First-principles data

compound & symmetry & method & birefringence & refractive index \\
\hline
BaPbSi2O6 & P21 & r2SCAN, of the electrons alone, at long wavelengths & 0.036 & 1.778 \\
SrLu2O4 & Pnma & r2SCAN, of the electrons alone, at long wavelengths & 0.054 & 1.984 \\
triclinic AlZnCd2Si2As5Se & #1 & HSEsol, of the electrons alone, at long wavelengths & 0.076 & 3.015 \\
InSiTe3 & P-31m & r2SCAN, of the electrons alone, at long wavelengths & 0.602 & 3.319 \\
orthorhombic Ga2MgSiN4 & #31 & r2SCAN, of the electrons alone, at long wavelengths & 0.023 & 2.164 \\
cubic MnMg3S4 & #215 & HSE06, on the structure from r2SCAN, of the electrons alone, at long wavelengths & 0.000 & 1.994 \\
Ba5As2O2 & P4/mmm & r2SCAN, of the electrons alone, at long wavelengths & 0.069 & 2.664 \\